DFT results

PET-OMAD-S (machine-learned potential) gives LiPd (P-6m2) an entropy at 298.15 K of 54.78 J/(mol K). r2SCAN+rVV10, harmonic predicts that Cs$_{2}$K$_{2}$ZnP$_{2}$ (R-3m) (element: K) has a ratio of the lowest phonon gap's upper edge to its lower (1 if there is no gap) by r2SCAN of 1.92, a zero-point energy by r2SCAN of 21.7 meV per atom, a vibrational entropy at 298 K by r2SCAN of 324.1 J/(mol K), a mean frequency of K's vibrations by r2SCAN of 92 cm⁻¹, a mean force constant of K by r2SCAN of 22 N/m and a root-mean-square displacement of K along one axis at 0 K by r2SCAN of 0.0736 Å.